Calculated properties

According to r2SCAN+rVV10, PbTcBr6 (space group C2/m, no. 12) has a unit cell volume (Z = 2) of 556.3 Å³.
At the r2SCAN level, In3Ga3AlAs7 (space group R3m, no. 160) shows a volume of the conventional unit cell (hexagonal axes, 42 atoms) of 1058 Å³ and a volume per atom of 25.19 Å³.
According to LDA, LaLiSTe (space group R-3m, no. 166) has a unit cell volume (hexagonal axes) of 624.2 Å³ and a number of atoms in the cell of 24.
At the HSE06 level, CoAlF5 (space group Immm) shows a unit cell volume (Z = 2) of 163.5 Å³ and a volume per atom of 11.68 Å³.
According to PBE+D3(BJ), CdSn2ZnO4 (space group P4mm) has a unit-cell volume of 122.4 Å³ and a number of formula units Z of 1.
According to PET-MAD-S 1.6 (machine-learned potential), Ti4HfRu (space group P4/mmm, no. 123) has a volume of the conventional unit cell of 103.7 Å³, a number of formula units Z of 1 and a volume per atom of 17.28 Å³.
According to r2SCAN, Zr4Ti4Cu3Ag (space group Cm, no. 8) has a cell volume V of 426.1 Å³ and a number of atoms in the cell of 24.
At the PET-MAD-S 1.6 (machine-learned potential) level, Al2InGa3As2N4 (space group P1) shows a cell volume of 177.3 Å³ and a number of formula units Z of 1.
According to r2SCAN+rVV10, NbSb3O8 (space group Pc, no. 7) has a unit-cell volume (24 atoms) of 315.6 Å³ and a volume per atom of 13.15 Å³.
At the HSE06 level, Nb4CoIr3Pb4 (space group P-43m, no. 215) shows a unit cell volume (12 atoms) of 237.9 Å³.
At the MACE-MPA-0 (machine-learned potential) level, NdPtIn (space group P-62m, no. 189) shows a unit cell volume (9 atoms) of 211.4 Å³.
At the BEEF-vdW level, RbAgTe (space group P4/nmm, no. 129) shows a conventional cell volume of 210.7 Å³ and a number of formula units Z of 2.
According to r2SCAN, LuCo2Tl (space group Pmma, no. 51) has a volume of the unit cell of 142.2 Å³, a number of atoms in the cell of 8 and a volume per atom of 17.77 Å³.
According to rev-vdW-DF2, Ge2SbGaS5 (space group P3m1, no. 156) has a unit cell volume of 186.7 Å³ and a number of formula units Z of 1.
At the MEAM (force field) level, CoAl (space group R-3m, no. 166) shows a cell volume V (hexagonal axes, Z = 6) of 159.3 Å³.
According to r2SCAN, ScPtGaSi (space group C2/m) has a cell volume of 259.2 Å³ and a number of formula units Z of 4.
According to RPBE, L12 FePd3 (space group Pm-3m) has a cell volume V (Z = 1) of 60.56 Å³.
At the MS0 level, NaLaS2 (space group R-3m) shows a volume of the unit cell (hexagonal axes, 12 atoms) of 303.4 Å³.
At the PET-OMat-S (machine-learned potential) level, W2NbSi6 (space group C2/m) shows a unit cell volume (18 atoms) of 252.9 Å³.
At the r2SCAN level, CoRh3O6 (space group R3, no. 146) shows a cell volume V (hexagonal axes) of 301.2 Å³ and a number of atoms in the cell of 30.
At the optB88-vdW level, NaGaSSe (space group R3m, no. 160) shows a volume of the conventional unit cell (hexagonal axes) of 303.2 Å³ and a number of atoms in the cell of 12.
According to SCAN+rVV10, In3SiCN3 (space group Pm, no. 6) has a unit cell volume (8 atoms) of 110.6 Å³.
According to r2SCAN, Tl3Ge2F11 (space group Immm, no. 71) has a unit cell volume of 622.7 Å³, a number of atoms in the cell of 32 and a volume per atom of 19.46 Å³.
According to PET-OMat-S (machine-learned potential), KBi2 (space group Fd-3m, no. 227) has a cell volume V of 883.6 Å³, a number of formula units Z of 8 and a volume per atom of 36.82 Å³.
At the OFR2 level, LaTiAu2Zn (space group I-4m2) shows a unit cell volume (Z = 2) of 206.2 Å³ and a volume per atom of 20.62 Å³.
At the LAK level, AlInN2 (space group P3m1, no. 156) shows a unit-cell volume of 53.11 Å³ and a number of formula units Z of 1.
At the LDA level, Mo2Ir5Pt (space group Amm2) shows a conventional cell volume (16 atoms) of 225.4 Å³.
According to HSEsol+SOC, CaSeF (space group C2/m, no. 12) has a unit cell volume (Z = 4) of 249.6 Å³ and a volume per atom of 20.80 Å³.
At the r2SCAN+U+rVV10 level, NaCu2RuCl8 (space group P-1, no. 2) shows a conventional cell volume of 265.7 Å³ and a number of atoms in the cell of 12.
At the PET-OMat-S+D3(BJ) (machine-learned potential) level, RhInBr6 (space group C2, no. 5) shows a unit-cell volume (Z = 2) of 460.2 Å³.
According to r2SCAN+rVV10, HgP6ON10 (space group C2/m) has a conventional cell volume of 394.2 Å³ and a number of formula units Z of 2.
At the LDA level, CsLaTe2 (space group P63/mmc) shows a cell volume (8 atoms) of 320.1 Å³.